First-principles data

| Crystal | Symmetry | Theory | Computed excess of the least direct gap over the band gap, by the optimally tuned hybrid [eV] |
|---|---|---|---|
| beta-CdP2 | P43212 | an optimally tuned hybrid (PBE-based, with a spin-orbit correction) | 0.17 |
| LiGaSi2O6 clinopyroxene | C2/c | an optimally tuned hybrid (PBE-based, with a spin-orbit correction) | 0.16 |
| Sc2MoO6 | P321 | an optimally tuned hybrid (PBE-based, with a spin-orbit correction) | 0.12 |
| YInTe3 | Ama2 | an optimally tuned hybrid (PBE-based, with a spin-orbit correction) | 0.06 |